EuMg (Cmcm, no. 63); DFT-PBE; magnetic moment per formula unit 0.00 μB
awaruite (Ni3Fe); WC; magnetic moment 4.70 μB per formula unit
Fe2IrAl (P4/mmm, no. 123); revPBE (remark: another spin order may be lower); magnetic moment per formula unit 4.19 μB
CaCo3 (Cmcm, no. 63); DFT-r2SCAN (remark: the magnetic order is undecided); total magnetic moment per formula unit 0.00 μB
Mg2RhPb (F-43m, no. 216); DFT-r2SCAN; net magnetic moment 0.00 μB per formula unit
CoBe8 (I4/mmm); DFT-r2SCAN (remark: the magnetic order is undecided); magnetic moment per formula unit 0.49 μB
Na5NpO6 (C2/m, no. 12); DFT-r2SCAN; net magnetisation per formula unit 0.00 μB
Ba3NiSb2O9 (P63mc); r²SCAN+D4 (remark: in its own antiferromagnetic order); total magnetic moment 0.00 μB per formula unit
Ni3IrO5 (P2_1/c, no. 14); r²SCAN+U; total spin moment 0.00 μB per formula unit
FeRhCoSi (F-43m, no. 216); DFT-r2SCAN; total magnetic moment per formula unit 5.59 μB
FeMn6Pd (Pmm2, no. 25); DFT-PBEsol; total spin moment 0.07 μB/formula unit
Sr6BiAl(BO3)6 (R-3, no. 148); DFT-HSE06; net moment 0.00 μB/formula unit
BaPdF4 (I4/mcm, no. 140); DFT-HSE06; magnetic moment 0.00 μB/formula unit
CaCu2Se2 (P-3m1); DFT-r2SCAN; magnetic moment per formula unit 0.00 μB
K2MgSbI (P4/nmm, no. 129); DFT-r2SCAN; magnetic moment 0.00 μB/formula unit
Ba2NiB2O6 (C2/m); DFT-r2SCAN; magnetic moment 0.00 μB per formula unit
Ni7CoIn4 (P-6m2); DFT-PBEsol (remark: another spin order may be lower); total spin moment per formula unit 0.77 μB
Nb2OTe2 (I4/mmm, no. 139); r²SCAN+rVV10; magnetic moment 0.00 μB per formula unit
GeNF (R-3m, no. 166); r²SCAN+rVV10; total magnetic moment per formula unit 0.00 μB
TiCrNi2B2 (P-62m, no. 189); DFT-PBE (remark: another spin order may be lower); net magnetisation per formula unit 0.98 μB
Mn2OF2 (C2/c, no. 15); r²SCAN+U; net moment per formula unit 0.00 μB
HfTaSe (P4/nmm, no. 129); DFT-r2SCAN; net magnetisation per formula unit 0.00 μB
Pd3C2O2 (P-31m, no. 162); r²SCAN+rVV10; total magnetic moment per formula unit 0.00 μB
ZnAlSiN3 (Cm); DFT-r2SCAN; magnetic moment 0.00 μB/formula unit
NiRhCo8 (P4/m, no. 83); BEEF-vdW (remark: another spin order may be lower); net moment 15.07 μB/formula unit
LaCoSi (P4/nmm, no. 129); vdW-DF-C09; total magnetic moment 0.23 μB/formula unit
NaAgPb2F6 (R3, no. 146); r²SCAN+rVV10; net moment per formula unit 0.00 μB
TiN (titanium mononitride) (P-6m2, no. 187); DFT (LDA); magnetic moment per formula unit 0.18 μB
Ta3CoGe2C (Fd-3m); DFT-r2SCAN (remark: the magnetic order is undecided); magnetic moment 0.93 μB/formula unit
Ni2Co3 (R-3m); DFT-r2SCAN; total magnetic moment per formula unit 6.89 μB
Sb2TeS2 (R-3m); HSE06+D3; total magnetic moment 0.00 μB/formula unit
Ge5Se4S (C2/m); HSEsol; magnetic moment 0.00 μB per formula unit